Crystal  Space group  System  Functional  Volume [Å³/atom]
NaScS2  P63/mmc  -  PBEsol  19.9
cubic perovskite CsCaBr3  -  -0.5% uniaxial strain along [001]  r²SCAN  37.2
Zr2InMg  P4/mmm  -  LDA  21.0
Ca2FeRuB2  P-4m2, no. 115  -  r²SCAN+rVV10  18.8
Rb2PrPmSe4  P2/m  -  r²SCAN+rVV10  32.2
Nb8AsP7  Cmm2  at 3 GPa  N12  15.1
NbAu4Zn3  P4/mmm, no. 123  -  r²SCAN  16.1
OsSb2O7  Cc, no. 9  -  r²SCAN+rVV10  11.6